Computed values

Compound & Space group & Theory & Remark & Result \\
\hline
Li2AgF3 & C2/m, #12 & PET-MAD-S 1.6 (machine-learned potential) & doubtful: it relaxed to a cell whose proportions differ from the given one's by over 8% & cell volume V (Z = 4) 261.3 Å³; volume per atom 10.89 Å³ \\
NbMoB & Cmcm, #63 & DFT (r2SCAN) & - & cell volume 154.3 Å³; number of formula units Z 4 \\
(ClO2)RuF6 & P2/c, #13 & r²SCAN+rVV10 & - & unit cell volume (20 atoms) 272.0 Å³ \\
SnRuGe & F-43m, #216 & DFT (PBEsol) & - & volume of the conventional unit cell 227.7 Å³; number of formula units Z 4 \\
Mn4SbAs3 & P-6m2, #187 & DFT (r2SCAN) & - & conventional cell volume 147.8 Å³; number of formula units Z 1 \\
Ga5N4As & I-4m2 & DFT (PBE) & - & unit cell volume (20 atoms) 274.8 Å³; volume per atom 13.74 Å³ \\
Ti2TaBi & P4/mmm, #123 & LAK & - & cell volume (Z = 1) 78.55 Å³ \\
YMn2Sn2 & I4/mmm & DFT (r2SCAN) & not the ground state & unit cell volume 225.5 Å³; number of formula units Z 2 \\
MgPt6Ga & P4/mmm, #123 & hybrid DFT (HSE06) & - & cell volume V 119.3 Å³; number of atoms in the cell 8 \\
TiTaAl2 & P2/m, #10 & PET-MAD-S 1.6 (machine-learned potential) & - & conventional cell volume 66.29 Å³; number of formula units Z 1 \\
RhPdIn2 & P4/mmm & r²SCAN+rVV10 & - & unit cell volume 66.92 Å³; number of atoms in the cell 4 \\
BiRu2O7 & I2_12_12_1, #24 & DFT (r2SCAN) & - & conventional cell volume (40 atoms) 528.4 Å³; volume per atom 13.21 Å³ \\
zinc-blende InAs & F-43m & r²SCAN+rVV10 & - & unit cell volume (8 atoms) 225.0 Å³ \\
ZrMn2P2 & I4/mmm, #139 & DFT (PBEsol) & - & cell volume 128.9 Å³; number of atoms in the cell 10 \\
Zr2Au3Al4 & Cmce, #64 & DFT (r2SCAN) & - & cell volume 632.9 Å³; number of formula units Z 4 \\
FeNi5Ga2 & I4/mmm, #139 & DFT (r2SCAN) & - & unit cell volume 181.2 Å³; number of atoms in the cell 16 \\
Ca3La & Pm-3m, #221 & DFT (PBEsol) & - & unit-cell volume (Z = 1) 157.5 Å³ \\
MgNb3Ir2NiIn2 & Amm2, #38 & SevenNet-0 (machine-learned potential) & - & cell volume V (18 atoms) 306.3 Å³ \\
Sc5YN6 & P2/m & DFT (PBEsol) & - & volume of the conventional unit cell 140.1 Å³; number of formula units Z 1 \\
HfTiSi4 & F222, #22 & DFT (PBE) & - & conventional cell volume (24 atoms) 365.9 Å³ \\
Sr3NiO5 & C2/m, #12 & r²SCAN+U & - & cell volume V (Z = 4) 511.2 Å³ \\
Ba3Ga2Al2 & Immm, #71 & DFT (r2SCAN) & - & cell volume (14 atoms) 472.8 Å³ \\
Au3SeF2 & Immm, #71 & hybrid DFT (HSE06) & - & unit-cell volume 224.9 Å³; number of atoms in the cell 12 \\
Na4Be4As3P & I4mm & r²SCAN+D3(BJ)-ATM & - & volume of the conventional unit cell 396.1 Å³; number of formula units Z 2; volume per atom 16.50 Å³ \\